DFT results

## OsAg₂RbBr₈ (P1̄)
r²SCAN+rVV10 results
volume of the unit cell (Z = 1): 348.6 Å³
volume per atom: 29.05 Å³

## Ba4Zn (I4/m)
r²SCAN+SOC results
volume of the unit cell: 508.7 Å³
number of atoms in the cell: 10
volume per atom: 50.87 Å³

## ZnRh₂Y₂ (C2/c)
PET-OMAD-S (machine-learned potential) results
volume of the unit cell: 386.6 Å³
number of atoms in the cell: 20
volume per atom: 19.33 Å³

## GaPtTi₆ (Pm3̄)
DFT (PBEsol) results
volume of the unit cell: 124.4 Å³
number of formula units Z: 1
volume per atom: 15.55 Å³

## NiAs-type MoN
PET-MAD-S 1.6 (machine-learned potential) results
volume of the unit cell (Z = 2): 40.14 Å³

## Ni₄Li₂TeO₈ (I4/mmm)
r²SCAN+U results
volume of the unit cell (30 atoms): 297.6 Å³
volume per atom: 9.920 Å³

## 4H-SnS₂
rev-vdW-DF2 results
volume of the unit cell (6 atoms): 139.8 Å³

## AlInCdO₄ (R3m)
MACE-MPA-0 (machine-learned potential) results
volume of the unit cell (hexagonal axes, Z = 3): 266.4 Å³